monoclinic Mn<sub>2</sub>Mg<sub>3</sub>Si<sub>4</sub>O<sub>14</sub> (C2/c); r2SCAN+U; N<sub>v</sub> at 300 K 5.9e+20 per cm³; ΔE to next VB (same spin) 0.00 eV; separation of the valence-band edges of the two spin channels 0.57 eV